Computed values

Crystal	Space group	Method	Result
tetragonal Nb₃Se₁₂I	P4/mnc, No. 128	DFT (PBEsol)	unit cell volume (64 atoms) 1682 Å³
tetragonal CaYMg₂Sn₂Bi₂	P4mm, No. 99	DFT (r2SCAN)	cell volume 222.6 Å³; number of atoms in the cell 8
trigonal HfV₅CN₅	P3m1, No. 156	DFT (LDA)	unit cell volume 107.6 Å³; number of atoms in the cell 12; volume per atom 8.964 Å³
triclinic Mg₂Zn₃CdS₂Se₄	P1, No. 1	hybrid DFT (HSE06)	conventional cell volume 287.4 Å³; number of formula units Z 1
tetragonal NdNi₂Sb₂	I4/mmm, No. 139	DFT (r2SCAN)	unit cell volume 200.5 Å³; number of formula units Z 2
chalcopyrite magnesium silicon arsenide	I4̄2d, No. 122	DFT (r2SCAN)	conventional cell volume (16 atoms) 373.9 Å³; volume per atom 23.37 Å³
hexagonal RbGaAsH	P6₃mc, No. 186	DFT (PBEsol)	conventional cell volume (Z = 2) 182.6 Å³
tetragonal TlInTe2	I4/mcm	DFT (PBEsol)	unit-cell volume (16 atoms) 503.7 Å³
orthorhombic Mn₄Fe₈Ru₂Si₄Bi₅	Cmmm, No. 65	DFT (r2SCAN)	cell volume V (Z = 2) 754.4 Å³
alpha-RbN3	I4/mcm	r2SCAN+D3(BJ)	volume of the conventional unit cell 291.2 Å³; number of formula units Z 4
hexagonal Ba₂Mg₆Ag₃	P6̄2m, No. 189	DFT (r2SCAN)	unit-cell volume 306.7 Å³; number of formula units Z 1
GeO2	Fm-3m	DFT (PBEsol)	cell volume V 109.0 Å³; number of formula units Z 4; volume per atom 9.079 Å³